Simulation summary

GFN1-xTB (tight binding) gives orthorhombic Ga₂PAs (Ima2, No. 46) a unit cell volume of 741.4 Å³ and a number of atoms in the cell of 32.

PBE predicts that CsCl-type CoFe has a unit-cell volume (2 atoms) of 22.94 Å³ and a volume per atom of 11.47 Å³.

r2SCAN+U+rVV10 gives triclinic rubidium thallium titanium iodide Rb₂TlTiI₆ (P-1, No. 2) a unit cell volume of 428.8 Å³ and a number of formula units Z of 1.

vdW-DF-cx gives Zr2V3Ir (R-3m) a unit cell volume (hexagonal axes) of 292.3 Å³ and a number of atoms in the cell of 18.

PBE gives rhombohedral titanium chromium iron boride Ti₃Cr₂Fe₂B₃ (R-3m, No. 166) a unit cell volume (hexagonal axes) of 366.0 Å³ and a number of atoms in the cell of 30.

r2SCAN predicts that cubic magnesium thallium germanide Mg₃₁TlGe₁₆ (I-43m, No. 217) has a volume of the unit cell of 2084 Å³ and a number of formula units Z of 2.

PET-OMAD-S (machine-learned potential) gives orthorhombic tungsten silicide WSi₂ (Fmmm, No. 69) a unit cell volume of 160.5 Å³ and a number of formula units Z of 4.

r2SCAN predicts that Ti2V2Mn (I4/mmm) has a unit cell volume (Z = 2) of 147.1 Å³.

r2SCAN-L predicts that orthorhombic barium titanium rhodium phosphide BaTiRhP₂ (F222, No. 22) has a volume of the unit cell of 416.1 Å³, a number of atoms in the cell of 20 and a volume per atom of 20.81 Å³.

BEEF-vdW predicts that LaPdHgGa2 (F222) has a conventional cell volume of 439.4 Å³ and a number of formula units Z of 4.

rMS-RPBEl predicts that hexagonal niobium ruthenium germanide NbRuGe (P-6m2, No. 187) has a cell volume of 45.78 Å³ and a number of formula units Z of 1.

PBEsol predicts that hcp Na (remark: doubtful) has a conventional cell volume of 71.03 Å³ and a number of atoms in the cell of 2.

r2SCAN predicts that tetragonal sodium praseodymium chromium oxide NaPrCr₂O₈ (I-4m2, No. 119) has a cell volume V (Z = 2) of 342.5 Å³ and a volume per atom of 14.27 Å³.

revPBE gives beta-Ga2O3 (C2/m) a volume of the unit cell of 229.3 Å³ and a number of atoms in the cell of 20.

rVV10 gives rhombohedral Ti₃S₃Se₂Te (R3, No. 146) a unit cell volume (hexagonal axes) of 598.1 Å³ and a number of atoms in the cell of 27.

HSE06 gives HfCuSbO (P4/nmm) a volume of the unit cell (8 atoms) of 128.5 Å³.

r2SCAN+rVV10 gives NaYb3N (P63/mmc) a volume of the unit cell (10 atoms) of 270.4 Å³.

r2SCAN gives orthorhombic MgPdGa₂ intermetallic (Cmcm, No. 63) a cell volume (Z = 4) of 270.6 Å³.

EAM (force field) gives cubic Mo₃Pt intermetallic (Pm-3m, No. 221) a cell volume V of 66.40 Å³, a number of formula units Z of 1 and a volume per atom of 16.60 Å³.

r2SCAN predicts that Li2Zn3Al (R-3m) has a volume of the unit cell (hexagonal axes, 18 atoms) of 284.4 Å³.

r2SCAN gives orthorhombic CsAu intermetallic (Pnma, No. 62) a volume of the conventional unit cell of 320.0 Å³ and a number of atoms in the cell of 8.

r2SCAN predicts that rhombohedral NiSnBi intermetallic (R-3m, No. 166) has a volume of the unit cell (hexagonal axes, 18 atoms) of 419.6 Å³ and a volume per atom of 23.31 Å³.

PBEsol gives monoclinic Pt₄Ag intermetallic (C2/m, No. 12) a unit cell volume of 152.7 Å³ and a number of formula units Z of 2.

PBEsol gives monoclinic SnGeBiSb₃Te₈ (Pm, No. 6) a conventional cell volume of 420.9 Å³ and a number of atoms in the cell of 14.

PBEsol predicts that hexagonal potassium tin arsenide KSnAs (P6₃mc, No. 186) has a unit cell volume of 185.8 Å³ and a number of atoms in the cell of 6.

r2SCAN predicts that hexagonal YCuSn intermetallic (P6₃/mmc, No. 194) has a unit cell volume of 131.2 Å³, a number of atoms in the cell of 6 and a volume per atom of 21.86 Å³.

r2SCAN gives TiSiO4 (I-4) a conventional cell volume (12 atoms) of 238.8 Å³ and a volume per atom of 19.90 Å³.

r2SCAN+rVV10 predicts that orthorhombic potassium calcium tantalum sulfide KCaTaS₄ (Pnma, No. 62) has a unit cell volume of 839.7 Å³ and a number of atoms in the cell of 28.

HSE06 predicts that rhombohedral Au₃TaSSe₃ (R3m, No. 160) has a volume of the unit cell (hexagonal axes) of 671.7 Å³, a number of formula units Z of 3 and a volume per atom of 27.99 Å³.

r2SCAN gives cubic gallium bismuth arsenide Ga₁₅BiAs₁₆ (I-43m, No. 217) a unit-cell volume (Z = 2) of 1505 Å³.

PBEsol gives Hf2Zr3Si2N3 (Immm) a volume of the unit cell (20 atoms) of 291.2 Å³.

r2SCAN+rVV10 gives hexagonal cesium calcium yttrium bromide Cs₂CaYBr₆ (P-6m2, No. 187) a conventional cell volume of 721.6 Å³, a number of formula units Z of 2 and a volume per atom of 36.08 Å³.